delafossite CuFeO2 (space group R-3m, no. 166) was studied in r²SCAN+U, where its Λ50 (r2SCAN+U phonon BTE, 300 K) equals 84.2 nm, its r2SCAN+U BTE 4ph share of heat-carrying phonon scattering at T = 300 K equals 17.6 % and its r2SCAN+U lattice thermal conductivity at 300 K for a grain size of 50 nm, normalized to the bulk value equals 41.6 %.
BaCuO2 (space group Cmcm, no. 63) was studied in r²SCAN+U, where its Λ50 (r2SCAN+U phonon BTE, 300 K) equals 37.9 nm and its r2SCAN+U BTE 4ph share of heat-carrying phonon scattering at T = 300 K equals 4.9 %.